Computed values

We ran r2SCAN meta-GGA on trigonal ThLa2BaO6 [P-3m1] and found that its unit cell volume (Z = 1) is 169.0 Å³. When TiNi2Ge2 [I4/mmm] is calculated with DFT (PBEsol), the unit cell volume (Z = 2) is 136.8 Å³. When trigonal ScNaSe2 [P3m1] is calculated with HSE06 hybrid DFT, the unit cell volume (4 atoms) is 102.0 Å³. When orthorhombic barium orthogermanate (Ba2GeO4) [Ama2] is calculated with vdW-DF-cx, the unit cell volume is 496.3 Å³ and the number of atoms in the cell is 28. When orthorhombic WCrHf [Imma] is calculated with SevenNet-0 (machine-learned potential), the unit cell volume (Z = 4) is 201.7 Å³. When tetragonal NiRu [P4/mmm] is calculated with DFT (PBE), the unit cell volume is 24.78 Å³, the number of atoms in the cell is 2 and the volume per atom is 12.39 Å³. When orthorhombic Ag2Ba2SO3 [Fmmm] is calculated with r2SCAN meta-GGA, the unit cell volume (Z = 4) is 618.9 Å³. We ran DFT (PBEsol) on monoclinic SnGeSiSe6 [P2] and found that its unit cell volume is 317.9 Å³ and its number of formula units Z is 1. When tetragonal PbHfSr2O6 [P4/m] is calculated with DFT (PBE), the unit cell volume is 145.9 Å³ and the number of atoms in the cell is 10. When V2CrC2 [Cmc21] is calculated with DFT (PBEsol), the unit cell volume (Z = 4) is 186.1 Å³. When trigonal Bi2SbTe5 [P-3m1] is calculated with r2SCAN+rVV10, the unit cell volume is 1642 Å³ and the number of atoms in the cell is 48. When ZnGeN2 [R3m] is calculated with PET-MAD-S 1.6 (machine-learned potential), the unit cell volume (hexagonal axes) is 138.3 Å³, the number of formula units Z is 3 and the volume per atom is 11.52 Å³. When orthorhombic Co2CrB4 [Immm] is calculated with HISS, the unit cell volume (Z = 2) is 102.3 Å³. We ran r2SCAN meta-GGA on tetragonal PtV [P4/nmm] and found that its unit cell volume (Z = 2) is 57.93 Å³. When monoclinic Ge2Bi2Se5 [Cm] is calculated with r2SCAN meta-GGA, the unit cell volume (18 atoms) is 507.2 Å³. When trigonal PbMg2S3 [P-3m1] is calculated with r2SCAN meta-GGA, the unit cell volume (Z = 1) is 122.5 Å³ and the volume per atom is 20.42 Å³.